Computed values

| Formula | Space group | System | Theory | Relative permittivity ε$_r$ (static, AMSET input) | Polar phonon effective energy ħω_eff [meV] |
|---|---|---|---|---|---|
| ZrSnTe4 | Cmc21 | - | phonons at Γ and the response to a field (r²SCAN+rVV10) | 16.3 | 15 |
| Hg2CdS3 | Cc | - | phonons at Γ and the response to a field (r²SCAN+rVV10) | 17.0 | 24 |
| Li$_3$Zr$_3$TiNi$_4$In$_3$Pb | Cm | temperature: 300, bands: hse06, carriers: holes, doping: 19 | phonons at Γ and the response to a field (r²SCAN) | 32.5 | 28 |
| AuAsTe | C2/c | temperature: 600, bands: hse06, carriers: holes, doping: 19 | phonons at Γ and the response to a field (r²SCAN+rVV10) | 32.1 | 15 |
| stannite Cu$_2$ZnSiTe$_4$ | - | temperature: 600, bands: hse06, carriers: electrons, doping: 19 | phonons at Γ and the response to a field (r²SCAN) | 12.9 | 24 |
| gudmundite (FeSbS) | - | - | phonons at Γ and the response to a field (r²SCAN+rVV10) | 33.4 | 40 |